First-principles data

We ran r2SCAN+U on a (213̄1) slab of Ho₃CrO₆ in R3̄ (remark: may be polar) and found that its surface energy is 1.5 J/m2. We ran r2SCAN+U on SrCo₂Fe(PO₄)₃ in Imma (T/K = 600) and found that its frequency below which heat is carried (50%) is 59 cm-1 and its frequency below which heat is carried (90%) is 310 cm-1. When Sr₂AsI in R3̄m is calculated with mBJ, the electron effective mass is 0.50 m_e. We ran r2SCAN on NdPt₅ in P6/mmm and found that its states at the Fermi level per eV per atom of its element (Nd 5d) is 0.26 and its states at the Fermi level per eV per atom of its element (Pt 5d) is 0.62. We ran r2SCAN on NiRh₄CuGa₂ in P4/mmm and found that its width of hyperbolic range is 0.00 eV and its mean interband ε2 from 800 to 2500 nm is 36. We ran r2SCAN0 on beta-HfB₂O₅ and found that its static dielectric constant is 10. We ran WC on K3BP2 in C2/c (remark: doubtful) and found that its electron effective mass is 0.71 m_e. We ran r2SCAN+rVV10 on Cu₂Zn₃S₄ in P6₃/mmc and found that its formation energy is -0.5 eV/atom. We ran r2SCAN with HSE06 band edges on Mg vacancy in Mg6GeO8 in Fm-3m (in the growth that favours it most) and found that its formation energy with Fermi level in mid gap is 1.72 eV. When Ni₄AuZn₃ in Pmma is calculated with r2SCAN, the calculated band gap is 0.0 eV. We ran LDA on AlNbO4 in F-43m (at 8 GPa) (remark: without LO-TO splitting) and found that its highest zone-center phonon is 1149 cm-1. We ran r2SCAN+rVV10 on an amorphous solid of 77.6% SiO2, 22.4% Na2O by moles (remark: a learned potential made the glass) and found that its Cahill-Pohl minimum thermal conductivity at 300 K is 0.94 W/(m K), its Cahill-Pohl minimum thermal conductivity at high temperature is 1.1 W/(m K), its longitudinal speed of sound is 5.17 km/s and its transverse speed of sound is 3.00 km/s. We ran r2SCAN on NiAuSn in Pnma and found that its shear modulus is 38 GPa and its Young's modulus is 104 GPa. We ran HSE06 on Fe on Ti's site in amorphous TiO2 (remark: this method failed its lab check; a learned potential made the glass) and found that its standard deviation over sites of the transition level above valence band (0/-1) is 0.14 eV and its standard deviation over sites of the transition level above valence band (-1/-2) is 0.12 eV. When Be₂Zn₂STe₃ in P4̄m2 is calculated with MACE-MPA-0 (machine-learned potential), the formation energy is -0.5 eV/atom. When hexagonal close-packed vanadium is calculated with r2SCAN, the density of states within about 0.2 eV of the Fermi level is 1.716 states/eV per atom, the mean Fermi velocity is 3.249 10⁵ m/s and the energy relative to the bcc structure is 266.9 meV/atom.